formula; symmetry; theory; formation energy [eV per atom]
Ti4NiBi2; I4/mcm; r2SCAN; -0.3
Pb5(PO4)3Cl; P63/m; r2SCAN+D3; -2.1